First-principles data

compound, space group, theory, permittivity at 633 nm (ε1), permittivity at 633 nm (ε2)
Rb3NaPb2F9, P-3m1, r2SCAN meta-GGA, 1.3, 0.57
LaAu2GaGe, P4/nmm, r2SCAN meta-GGA, 1.1, 18